DFT results

| Crystal | Space group | System | Theory | Remark | Result |
|---|---|---|---|---|---|
| corundum (Al₂O₃) | - | fluorine–nitrogen complex (F_O–N_O) | r²SCAN | F_O–N_O(+4) may not be converged; the host may rearrange around F_O–N_O(+4) | binding energy (positive if they attract) (F_O(+1) + N_O(+3) → F_O–N_O(+4)) -1.01 eV |
| ferroelectric orthorhombic HfO₂ | - | tantalum–zirconium complex (Ta_Hf–Zr_Hf) | r²SCAN | some electrons of Ta_Hf–Zr_Hf(-5) may be the host's own; Ta_Hf–Zr_Hf(-5) may not be converged; some electrons of Ta_Hf(-4) may be the host's own | binding energy (positive if they attract) (Ta_Hf(-4) + Zr_Hf(-1) → Ta_Hf–Zr_Hf(-5)) 0.24 eV |
| low quartz (SiO₂) | - | carbon–phosphorus complex (C_O–P_Si) | HSE | C_O–P_Si(-1) is lower with its parts further apart | binding energy (positive if they attract) (C_O(-2) + P_Si(+1) → C_O–P_Si(-1)) 3.10 eV |
| monoclinic InGaZnO₄ | P2/m, #10 | vacancy–hydrogen complex (V_Zn–Hᵢ), alloy with ordered site occupancy | HSE | the host may rearrange around v_Zn–H_i(+2); a lower state of v_Zn–H_i(+2) may be missing; the host may rearrange around v_Zn(+1); a lower state of v_Zn(+1) may be missing | binding energy (positive if they attract) (v_Zn(+1) + H_i(+1) → v_Zn–H_i(+2)) 0.71 eV |
| 4H-SiC | P6₃mc, #186 | gallium–oxygen complex (Ga_Si–O_C) | HSE | - | binding energy (positive if they attract) (Fermi level at the valence band's top) 1.62 eV; binding energy (positive if they attract) (Fermi level at mid-gap) 1.85 eV; binding energy (positive if they attract) (Fermi level at the conduction band's bottom) 0.58 eV; binding energy (positive if they attract) (between neutral defects) 3.30 eV |
| monoclinic ZrO2 | P21/c | C on O's site next to Ga on Zr's site | HSE | the host may rearrange around C_O–Ga_Zr(+5); C_O–Ga_Zr(+5) may not be converged; C_O(+6) may not be converged | binding energy (positive if they attract) (C_O(+6) + Ga_Zr(-1) → C_O–Ga_Zr(+5)) 2.53 eV |
| bixbyite In2O3 | Ia-3 | Si on In's site next to interstitial F | PBE0 | Si_In–F_i(0) is lower with its parts further apart; Si_In–F_i can rearrange into a lower defect; F_i can rearrange into a lower defect | binding energy (positive if they attract) (Si_In(+1) + F_i(-1) → Si_In–F_i(0)) 0.57 eV |